Computed values

## CaHe2TiF6 in #225
SevenNet-l3i5 (machine-learned potential) results
conventional cell volume (Z = 4): 575.9 Å³

## Hf2WSe3Te3 in #156
r2SCAN+rVV10 results
unit cell volume: 235.6 Å³
number of formula units Z: 1

## Sc3CoAl3SiGe in #174
HSE results
cell volume V (Z = 1): 148.9 Å³

## magnesia (MgO) in #225
GGA-PBEsol results
cell volume (8 atoms): 74.84 Å³

## Cd5HgZn2Te8 in P3m1
PET-OMAD-S (machine-learned potential) results
conventional cell volume: 523.7 Å³
number of formula units Z: 1
volume per atom: 32.73 Å³

## Al3Ga3P4As2 in #156
GGA-PBEsol results
volume of the unit cell: 253.3 Å³
number of atoms in the cell: 12

## zirconium disilicide (ZrSi2) in #63
r²SCAN results
unit cell volume (Z = 4): 201.0 Å³
volume per atom: 16.75 Å³

## Ga2Al3N5 in #44
PET-OMat-S (machine-learned potential) results
unit cell volume: 221.6 Å³
number of formula units Z: 2
volume per atom: 11.08 Å³